When tetragonal TaPd5Ag2 (space group I4/mmm) is calculated with r²SCAN, the ε″ (interband, 0.5 eV) is 37, the ε″ (interband, 0.75 eV) is 21, the ε″ (interband, 1 eV) is 25, the ε″ (interband, 1.25 eV) is 37, the ε″ (interband, 1.5 eV) is 29 and the ε″ (interband, 2 eV) is 37.